Computed values

LaCu2Al2 (I4/mmm) by DFT (r2SCAN) => real part ε1 of the complex permittivity for 633 nm light -3.6, imaginary permittivity ε″ at 633 nm 8.9
Rh4PdIn5 (P4/mmm) by DFT (r2SCAN) => compression modulus 163 GPa
BaPtZn3 (Cmcm) by DFT (r2SCAN) => V/N 22 Å³ per atom
Y3Au8Al3 (C2/m) by DFT (r2SCAN) => per-atom electron population of the occupied Y(4d) states 2.1, centroid of the occupied Y 4d PDOS (EF = 0) -2.89 eV, per-atom electron population of the occupied Au(5d) states 9.6, centroid of the occupied Au 5d PDOS (EF = 0) -5.18 eV, per-atom electron population of the occupied Al(3p) states 2.6, centroid of the occupied Al 3p PDOS (EF = 0) -3.61 eV
strontium stannate (Imma), +2% biaxial strain in the (100) plane by DFT (PBEsol) (remark: doubtful) => hole eff. mass (directional harmonic avg.) 1.608 mₑ
SrBiO3 (R3) by DFT (r2SCAN) => κL along a at room temperature (BTE, r2SCAN) 2.49 W/m·K, κL along b at room temperature (r2SCAN, phonon BTE) 2.49 W/m·K, κph ∥ c (300 K, BTE, r2SCAN) 2.06 W/m·K, Λ at κ_cum/κL = 0.5 (r2SCAN phonon BTE, 300 K) 28.7 nm, isotropic average of the lattice thermal conductivity tensor at room temperature without isotopic disorder (phonon Boltzmann equation, r2SCAN meta-GGA) 2.35 W/m·K, proportion of heat-carrying phonon scattering due to four-phonon interactions in an r2SCAN BTE calculation at room temperature 8.9 %
Ba4AlNbO8 (P21/c) by hybrid DFT (HSE06) => calculated electronic band gap 4.5 eV
FeRhIr (I4mm), 193Ir Mössbauer spectrum by DFT (r2SCAN) => δ(Ir) relative to metallic Ir 0.53 mm/s